{"formula": "1T-TiTe2", "sg": "P-3m1", "xc": "vdW-DF-cx", "net magnetic moment [μB/formula unit]": 0.00}